Simulation summary

* TlSe3 (No. 41): r2SCAN+rVV10 shortest Se–Se distance 2.33 Å, Tl–Se nearest-neighbor distance 3.07 Å
* La3RhGa3Sn2 (No. 189): r2SCAN shortest Ga–Ga distance 2.78 Å, Rh–Ga nearest-neighbor distance 2.78 Å, La–Rh nearest-neighbor distance 2.90 Å, Ga–Sn nearest-neighbor distance 3.07 Å
* C10H9F2N3O (P-1): r2SCAN+rVV10 C–H nearest-neighbor distance 1.08 Å, C–O nearest-neighbor distance 1.22 Å, C–N nearest-neighbor distance 1.29 Å, C–F nearest-neighbor distance 1.35 Å, shortest C–C distance 1.39 Å
* Be2ZnH6 (No. 72): r2SCAN Be–H nearest-neighbor distance 1.43 Å, Zn–H nearest-neighbor distance 1.64 Å
* Ni3Te4 (Fd-3m): r2SCAN Ni–Te nearest-neighbor distance 2.46 Å
* Hf2TiFe3 (P4/mmm): r2SCAN Ti–Fe nearest-neighbor distance 2.61 Å, Hf–Fe nearest-neighbor distance 2.69 Å
* BaAlSi2 (No. 62): r2SCAN shortest Si–Si distance 2.41 Å, Al–Si nearest-neighbor distance 2.47 Å, Ba–Si nearest-neighbor distance 3.35 Å
* Au2InAlTe4 (No. 82): r2SCAN+rVV10 Al–Te nearest-neighbor distance 2.64 Å, Au–Te nearest-neighbor distance 2.72 Å, In–Te nearest-neighbor distance 2.81 Å
* HfNbGeC (No. 164): r2SCAN Nb–C nearest-neighbor distance 2.21 Å, Hf–C nearest-neighbor distance 2.27 Å, Nb–Ge nearest-neighbor distance 2.75 Å
* SrCeCuSeS2 (No. 63): r2SCAN Cu–S nearest-neighbor distance 2.32 Å, Cu–Se nearest-neighbor distance 2.51 Å, Ce–S nearest-neighbor distance 2.85 Å, Sr–S nearest-neighbor distance 3.07 Å
* Y5Ni6 (Cmmm): r2SCAN shortest Ni–Ni distance 2.27 Å, Y–Ni nearest-neighbor distance 2.78 Å
* Sc3Fe2RhGe3 (No. 38): r2SCAN Fe–Ge nearest-neighbor distance 2.49 Å, Rh–Ge nearest-neighbor distance 2.53 Å, Sc–Ge nearest-neighbor distance 2.75 Å
* KVSbI6 (P312): r2SCAN+U+rVV10 V–I nearest-neighbor distance 2.87 Å, Sb–I nearest-neighbor distance 3.03 Å, K–I nearest-neighbor distance 3.43 Å
* Fe3Co3Ga2 (No. 47): r2SCAN Co–Ga nearest-neighbor distance 2.45 Å, Fe–Co nearest-neighbor distance 2.46 Å, shortest Fe–Fe distance 2.48 Å
* Pt2CuB (Cmcm): r2SCAN Pt–B nearest-neighbor distance 2.17 Å, Cu–B nearest-neighbor distance 2.19 Å
* Ca5Co2Nb4O18 (No. 7): r2SCAN+U Nb–O nearest-neighbor distance 1.88 Å, Co–O nearest-neighbor distance 1.91 Å, Ca–O nearest-neighbor distance 2.33 Å
* ScSbSe3 (R3m): r2SCAN+rVV10 Sc–Se nearest-neighbor distance 2.63 Å, Sb–Se nearest-neighbor distance 2.75 Å
* C2H8N6NiS2 (No. 14): r2SCAN+rVV10 N–H nearest-neighbor distance 1.01 Å, C–N nearest-neighbor distance 1.30 Å, C–S nearest-neighbor distance 1.76 Å, Ni–N nearest-neighbor distance 1.90 Å
* Cu3Ag (No. 74): r2SCAN shortest Cu–Cu distance 2.49 Å, Cu–Ag nearest-neighbor distance 2.64 Å
* SrCaSi4 (No. 164): r2SCAN shortest Si–Si distance 2.41 Å, Ca–Si nearest-neighbor distance 3.04 Å, Sr–Si nearest-neighbor distance 3.16 Å
* Fe2CrAl (P4mm): r2SCAN Fe–Cr nearest-neighbor distance 2.42 Å, Fe–Al nearest-neighbor distance 2.51 Å
* Ba2AcNbO6 (No. 148): r2SCAN Nb–O nearest-neighbor distance 2.01 Å, Ac–O nearest-neighbor distance 2.47 Å, Ba–O nearest-neighbor distance 2.69 Å
* V5MoCr6 (Cmmm): r2SCAN V–Cr nearest-neighbor distance 2.53 Å, Mo–Cr nearest-neighbor distance 2.57 Å
* C2H3KN4O4 (No. 14): r2SCAN+rVV10 N–H nearest-neighbor distance 1.01 Å, O–N nearest-neighbor distance 1.24 Å, C–N nearest-neighbor distance 1.29 Å, K–O nearest-neighbor distance 2.77 Å